Calculated properties

| Crystal | Symmetry | Case | Functional | Result |
|---|---|---|---|---|
| HfZr2C3 | P3m1 | -0.8% biaxial strain in the (0001) plane | hybrid DFT (HSE06) | strain normal to the (0001) plane 0.742 % |
| Bi<sub>4</sub>(BO<sub>3</sub>)<sub>4</sub>(O<sub>2</sub>) | No. 2 | - | r2SCAN shifted to the HSE06 gap | refractive index at 589 nm (at 39° from b) 1.87; refractive index at 589 nm (at 41° from a) 1.93; refractive index at 589 nm (at 35° from c) 1.96 |